First-principles data

compound; symmetry; system; theory; result; observed
alpha-MnTe; P63/mmc; -; r2SCAN; "energy above hull 48 meV/atom; cohesive energy 3.31 eV/atom; density 6.19 g/cm³; formation energy with spin-orbit coupling -0.548 eV/atom"; cohesive energy = 585 kJ/mol (heats of formation), density = 6 g/cm³ (hexagonal, 298 K), formation enthalpy = -26.6 kcal/mol (298 K, calorimetry)
NiP; Cmc21; (001) surface, ending in 2 P over 2 Ni; r2SCAN; work function 5.34 eV; -
C14H18Cl4; P21/c; -; r2SCAN+rVV10 shifted to the HSE06 gap; "refractive index at 589 nm (along b) 1.70; refractive index at 589 nm (at 3° from a) 1.74; refractive index at 589 nm (nearly perpendicular to the ab plane) 1.78"; -
BaAu₂Si; I4̄2d, no. 122; -; r2SCAN; "plasmonic quality −ε1/ε2 at 633 nm 0.32; sunlight absorbed by an opaque piece 49 %; daylight through a 10 nm film 45 %; width of hyperbolic range 0.00 eV; mean interband ε2 from 800 to 2500 nm 36"; -